Simulation summary

Q: What does PET-OMAD-S (machine-learned potential) give for In4Sb3N [P-43m]?
A: The energy of mixing from InSb and InN in the F-43m structure is 157.0 meV/atom.